Crystal	Symmetry	Theory	Result
V2Co2O3F9	C2	PBE+U	unit cell volume (Z = 2) 427.8 Å³; volume per atom 13.37 Å³
Au3CuIn	No. 59	r2SCAN+SOC	cell volume V (Z = 2) 182.1 Å³; volume per atom 18.21 Å³
Ni5AgCu4Sn2	No. 8	DFT-PBEsol	cell volume V (24 atoms) 306.0 Å³; volume per atom 12.75 Å³
half-Heusler lanthanum platinum bismuthide	-	DFT-PBEsol	conventional cell volume (12 atoms) 323.2 Å³
Ce7O12	R-3	DFT (r2SCAN)	cell volume (hexagonal axes, Z = 3) 888.6 Å³
Ge5C	No. 119	GFN1-xTB (tight binding)	unit-cell volume (12 atoms) 242.6 Å³; volume per atom 20.22 Å³
3C-carborundum	-	revPBE	conventional cell volume 85.49 Å³; number of atoms in the cell 8
Cs2AgScF6	Fm-3m	DFT-PBE	volume of the conventional unit cell 756.2 Å³; number of atoms in the cell 40
Mg6SnPbNF	No. 216	B3LYP	unit-cell volume (Z = 4) 714.9 Å³; volume per atom 17.87 Å³
BaSrRhGe	No. 160	r2SCAN+SOC	conventional cell volume (hexagonal axes, Z = 3) 423.0 Å³
ScSF	No. 59	rev-vdW-DF2	conventional cell volume (6 atoms) 111.4 Å³
Zr3Ru3VSi2	P-62m	PET-MAD-S 1.6 (machine-learned potential)	unit-cell volume 146.1 Å³; number of formula units Z 1